r²SCAN + spin-orbit coupling predicts that mobile electrons in sodium beryllium arsenide (NaBeAs) (P6₃/mmc) has a highest power factor normalised by the relaxation time at 600 K of 82 ×10¹⁰ W/(m K² s) and a highest power factor normalised by the relaxation time at 900 K of 130 ×10¹⁰ W/(m K² s). r²SCAN + spin-orbit coupling gives p-type carriers in gallium aluminum phosphide (GaAl₂P₃) (Cc) a highest power factor normalised by the relaxation time at 300 K of 19 ×10¹⁰ W/(m K² s), a highest power factor normalised by the relaxation time at 600 K of 52 ×10¹⁰ W/(m K² s) and a highest power factor normalised by the relaxation time at 900 K of 88 ×10¹⁰ W/(m K² s). HSE06 + spin-orbit coupling gives holes in WSiO5 (C2/c) a highest power factor normalised by the relaxation time at 300 K of 17 ×10¹⁰ W/(m K² s), a highest power factor normalised by the relaxation time at 600 K of 30 ×10¹⁰ W/(m K² s) and a highest power factor normalised by the relaxation time at 900 K of 35 ×10¹⁰ W/(m K² s). HSE06 + spin-orbit coupling predicts that holes in ZrPdSn (F-43m) has a highest power factor normalised by the relaxation time at 300 K of 11 ×10¹⁰ W/(m K² s), a highest power factor normalised by the relaxation time at 600 K of 35 ×10¹⁰ W/(m K² s) and a highest power factor normalised by the relaxation time at 900 K of 62 ×10¹⁰ W/(m K² s). r²SCAN + spin-orbit coupling predicts that electrons in lautite (CuAsS) (Pnma) (remark: The undoped crystal's own electrons and holes change the coefficient by 10 μV/K or more up to 10¹⁹ per cm³ at 300 K, up to 10²⁰ at 600 K and up to 10²⁰ at 900 K, and the second set's often at heavier doping and lower temperature too. Those values hang on the overlap, and on giving electrons and holes the same relaxation time. r2SCAN can close a real gap. HSE06 gives these bands a gap of 0.57 eV) has a peak relaxation-time-normalized power factor at 300 K with S at least 100 μV K⁻¹ in absolute value of 14 ×10¹⁰ W/(m K² s). HSE06 + spin-orbit coupling gives holes in LaInO3 (P63/mmc) a highest power factor normalised by the relaxation time at 300 K of 44 ×10¹⁰ W/(m K² s) and a highest power factor normalised by the relaxation time at 600 K of 53 ×10¹⁰ W/(m K² s). r²SCAN + spin-orbit coupling predicts that mobile electrons in rubidium calcium niobium oxide (RbCa₂Nb₃O₁₀) (P4/mmm) has a peak relaxation-time-normalized power factor at 300 K with S at least 100 μV K⁻¹ in absolute value of 5.2 ×10¹⁰ W/(m K² s). HSE06 + spin-orbit coupling predicts that p-type carriers in magnesium tin fluoride (MgSnF₄) (P1̄) has a highest power factor normalised by the relaxation time at 300 K of 9.6 ×10¹⁰ W/(m K² s), a highest power factor normalised by the relaxation time at 600 K of 20 ×10¹⁰ W/(m K² s) and a highest power factor normalised by the relaxation time at 900 K of 28 ×10¹⁰ W/(m K² s). HSE06 + spin-orbit coupling predicts that mobile electrons in strontium gold antimonide (Sr₂AuSb) (Fm3̄m) has a highest power factor normalised by the relaxation time at 300 K of 46 ×10¹⁰ W/(m K² s), a highest power factor normalised by the relaxation time at 600 K of 120 ×10¹⁰ W/(m K² s) and a highest power factor normalised by the relaxation time at 900 K of 170 ×10¹⁰ W/(m K² s). HSE06 + spin-orbit coupling predicts that mobile electrons in Te₂Se (R3m) has a highest power factor normalised by the relaxation time at 300 K of 11 ×10¹⁰ W/(m K² s), a highest power factor normalised by the relaxation time at 600 K of 29 ×10¹⁰ W/(m K² s) and a highest power factor normalised by the relaxation time at 900 K of 46 ×10¹⁰ W/(m K² s). HSE06 + spin-orbit coupling predicts that p-type carriers in RbOH·H₂O (Cmc2₁) (remark: The holes are so heavy that they may hop rather than move in bands, which the calculation assumes) has a highest power factor normalised by the relaxation time at 300 K of 16 ×10¹⁰ W/(m K² s), a highest power factor normalised by the relaxation time at 600 K of 16 ×10¹⁰ W/(m K² s) and a highest power factor normalised by the relaxation time at 900 K of 15 ×10¹⁰ W/(m K² s). HSE06 + spin-orbit coupling gives mobile electrons in NaGe₂N₃ (Cmc2₁) a highest power factor normalised by the relaxation time at 300 K of 2.2 ×10¹⁰ W/(m K² s), a highest power factor normalised by the relaxation time at 600 K of 6.0 ×10¹⁰ W/(m K² s) and a highest power factor normalised by the relaxation time at 900 K of 11 ×10¹⁰ W/(m K² s). HSE06 + spin-orbit coupling gives p-type carriers in Ba₂SiSe₄ (P2₁/m) a highest power factor normalised by the relaxation time at 300 K of 11 ×10¹⁰ W/(m K² s), a highest power factor normalised by the relaxation time at 600 K of 23 ×10¹⁰ W/(m K² s) and a highest power factor normalised by the relaxation time at 900 K of 32 ×10¹⁰ W/(m K² s).